Simulation summary

With r²SCAN+U, we obtain for strontium magnesium nickel oxide (SrMg$_{14}$NiO$_{16}$) (P4/mmm) a largest spin magnetic moment in an atom-centered sphere of 1.68 μB. Calculations on strontium selenide (Sr$_2$Se$_3$) (C2/c) with r²SCAN+rVV10 yield a m$_e$* at 20° from the (100) plane normal of 0.19 m_e, an electron m* at 20° relative to the c axis of 4.8 m_e and a m$_e$* along b of 8.4 m_e. With r2SCAN, we obtain for MgPd$_6$Al intermetallic (P4/mmm) an absorption cross section per particle volume (C$_{abs}$/V) for a small sphere immersed in water, 400 to 700 nm of 16 μm²/μm³ and an absorption cross section per particle volume (C$_{abs}$/V) for a small sphere immersed in water, 700 to 1350 nm of 5.4 μm²/μm³. With r2SCAN, we obtain for the Y$_2$Mn$_2$Si$_2$C(20-1) surface (C2/m) (terminated by a half-occupied layer of C over Y) a WF of 3.18 eV. Calculations on WAsO$_4$ (C2/m) with r2SCAN yield a theoretical density of 6.10 g/cm3, an energy relative to competing phases of 63 meV per atom and an energy of cohesion of 5.53 eV atom⁻¹. With r2SCAN, we obtain for Mo$_{Mg}$ in magnesium carbide (MgC$_2$) (P4$_2$/mnm) (1/16 substitution) a total magnetization of the cell of 2 μB. Calculations on the L10 PdCd(110) surface (film 10.6 angstroms in thickness) with r2SCAN yield a nearest-neighbor distance averaged over all atoms of 2.794 Å, a film thickness (nucleus to nucleus) of 8.833 Å and a minimum interatomic distance of 2.737 Å. With HSE06, we obtain for Zr3InN (Pm-3m) a theoretical band gap of 0.00 eV. With HSE06 with spin–orbit coupling, we obtain for I-Cu$_2$WSe$_4$ a S (undoped, 900 K) of 578 μV K⁻¹. Calculations on magnesium cadmium oxide (MgCdO$_2$) (I-42d) with PET-OMAD-S (machine-learned potential) yield a volume of 13.9 Å^3/atom. Calculations on MgMoN2 (P63/mmc) with r2SCAN yield an average total dielectric constant (electronic + ionic) of 15.2, a mean polar phonon frequency of 67 meV and an average phonon energy ⟨ħω⟩ of 57 meV. Calculations on CaPdAg$_4$ intermetallic (F-43m) with HISS yield a theoretical band gap of 0.00 eV. Calculations on terbium bismuth iodide (TbBiI$_6$) (C2) with r²SCAN+rVV10 (remark: 4f levels left out) yield a hull distance of 4 meV per atom, a theoretical density of 5.45 g/cm3 and a DFT+SOC formation energy of -1.017 eV atom⁻¹. With HSE06, we obtain for TiRu$_2$Al$_5$ intermetallic (Pmmm) (remark: without LO-TO splitting) an ω$_{max}$(Γ) of 415 1/cm. Calculations on TiSbS3 (Pnma) with r²SCAN+rVV10 yield an elastic stiffness constant C$_{11}$ of 55.8 GPa, an elastic stiffness constant C$_{12}$ of 28.6 GPa, an elastic stiffness constant C$_{13}$ of 25.6 GPa, an elastic stiffness constant C$_{22}$ of 122 GPa, an elastic stiffness constant C$_{23}$ of 17.8 GPa and an elastic stiffness constant C$_{33}$ of 54.2 GPa. With PBEsol, we obtain for Sc$_{V}$ in CrVO4-type InVO$_4$ (1/6 substitution) a total magnetization of the cell of 2 μB and a largest atomic spin magnetic moment of 0.659 μB. With r2SCAN, we obtain for Sc$_2$ZrAl$_3$ intermetallic (Imma) an elastic stiffness constant C$_{44}$ of 91.2 GPa, an elastic stiffness constant C$_{55}$ of 34.7 GPa and an elastic stiffness constant C$_{66}$ of 90.0 GPa. Calculations on S$_{P}$ in AlSiP (P3m1) (1b site (1/3, 2/3, 0.09), under the growth conditions most favorable for the defect) with r²SCAN with HSE06 band edges yield a defect formation enthalpy with the Fermi energy at midgap of 0.10 eV. With r2SCAN, we obtain for O substituting for N (site 1 of 4) in HfZr7N8 (P-6m2) (4.17% O) a lattice parameter a of 3.179 Å, a lattice constant c of 21.94 Å, a mean distance between the dopant and its 6 nearest neighbours of 2.326 Å and a relative change in volume per atom of 0.019 %. Calculations on TiTa$_4$Fe$_5$ intermetallic (P4/mmm) with r2SCAN yield a number of 3d electrons per titanium atom in filled states of 2.9, an occupied Ti 3d band center relative to the Fermi level of -2.03 eV, a number of 5d electrons per tantalum atom in filled states of 4.0, an occupied Ta 5d band center relative to the Fermi level of -2.84 eV, a number of 3d electrons per iron atom in filled states of 6.9 and an occupied Fe 3d band center relative to the Fermi level of -2.11 eV. With r²SCAN+U shifted to the HSE06 gap, we obtain for iron tin chloride (Fe$_2$SnCl$_6$) (C2/m) a photon energy at which the direct absorption coefficient reaches 1 μm⁻¹ of 3.36 eV, a theoretical onset energy in excess of the band gap E$_g$ of 0.09 eV, a photon energy at which the direct absorption coefficient reaches 10 μm⁻¹ of 4.15 eV, a 589 nm absorption coefficient due to k-conserving transitions of 0.00 per μm and an ideal PCE at 0.5 μm absorber thickness (direct transitions only) of 1.8 %. Calculations on the (0001) surface plane of niobium platinum boride (Nb$_3$Pt$_2$B$_7$) (P-3m1) with r2SCAN yield a surface energy γ of 1.15 J m⁻². Calculations on CB electrons in lithium gallium rhodium oxide (LiGaRh$_4$O$_8$) (F-43m) with r²SCAN with spin–orbit coupling (remark: The undoped crystal's own electrons and holes change the coefficient by 10 μV/K or more up to 10¹⁸ per cm³ at 900 K, and the second set's often at heavier doping and lower temperature too. Those values hang on the gap, and on giving electrons and holes the same relaxation time. r2SCAN usually makes a gap too narrow. HSE06 gives these bands a gap of 2.67 eV) yield a Seebeck coefficient S at T = 900 K and doping concentration 1e+18 cm⁻³ of -637 μV K⁻¹, a Seebeck coefficient S at T = 900 K and doping concentration 1e+19 cm⁻³ of -465 μV K⁻¹, a Seebeck coefficient S at T = 900 K and doping concentration 1e+20 cm⁻³ of -272 μV K⁻¹ and a Seebeck coefficient S at T = 900 K and doping concentration 1e+21 cm⁻³ of -109 μV K⁻¹. Calculations on bismuth nickel oxide (Bi$_2$NiO$_6$) (P4$_2$/mnm) with r²SCAN+U yield a largest site-resolved magnetic moment of 1.69 μB, a magnetic polarization J of 0.00 T and a FM stabilisation energy against the most favourable competing order of -12 meV per magnetic atom. Calculations on strontium palladium antimonide (Sr$_2$PdSb$_3$) (Pmm2) with r²SCAN+rVV10 yield a real part of the dielectric function at 633 nm of -0.76 and a dielectric loss factor ε″ at 633 nm wavelength of 19. With r2SCAN, we obtain for Gd$_3$YC$_2$Te$_2$ (P3m1) a minimum gadolinium–carbon bond distance d$_{min}$ of 2.60 Å, a minimum yttrium–carbon bond distance d$_{min}$ of 2.60 Å, a minimum yttrium–tellurium bond distance d$_{min}$ of 3.12 Å and a minimum gadolinium–tellurium bond distance d$_{min}$ of 3.15 Å. Calculations on InZrNCl (P-3m1) with r2SCAN yield a theoretical density of 4.67 g/cm3, an energy of cohesion of 5.04 eV atom⁻¹ and a density of states at the Fermi energy of 0.241 per eV per atom. Calculations on yttrium copper arsenide (Y$_2$Cu$_4$As$_5$) (I4/mmm) (uniaxial strain ε = -0.8% along [110]) with r2SCAN yield a lattice parameter a of 3.920 Å, a lattice constant c of 25.36 Å, a theoretical density of 6.875 g/cm3, a nearest-neighbor distance averaged over all atoms of 2.596 Å, a minimum first-shell distance around As of 2.433 Å and a longest center-to-vertex distance in the As coordination polyhedron of 3.031 Å. With r2SCAN, we obtain for the (011) surface plane of thallium bismuth fluoride (TlBi$_2$F$_7$) (P2$_1$/c) a surface ionisation energy of 7.45 eV. Calculations on SiAsSe3 (R-3) with r²SCAN+rVV10 yield a number of 4s electrons per arsenic atom in filled states of 1.9, a centroid of the occupied As 4s PDOS (E$_{VBM}$ = 0) of -10.73 eV, a number of 4p electrons per arsenic atom in filled states of 2.8, a number of 3p electrons per silicon atom in filled states of 2.4, a number of 4p electrons per selenium atom in filled states of 4.3 and a centroid of the occupied Se 4p PDOS (E$_{VBM}$ = 0) of -3.13 eV. With PBEsol+DMFT at 600 K with a fixed double counting, paramagnetic, we obtain for titanium zinc nitride (Ti$_4$ZnN$_2$) (Cmcm) an E$_g$ (DMFT, paramagnetic) of 0.0 eV, a mass enhancement m*/m from DFT+DMFT of 1.20, a DMFT Sommerfeld coefficient per mole of formula units of 6.7 mJ/(mol K²), a maximum instantaneous local moment along a single axis (DMFT) of 1.60 μB and a largest dynamically screened local magnetic moment along a single axis in the paramagnetic phase (DMFT) of 0.10 μB. With r2SCAN, we obtain for Sc4CuC2Sb (P-6m2) a worst-axis resistivity scaling figure of merit ρ$_0$ × λ of 166 ×10⁻¹⁶ Ω m² and a degree of spin polarization of the current of -6 %.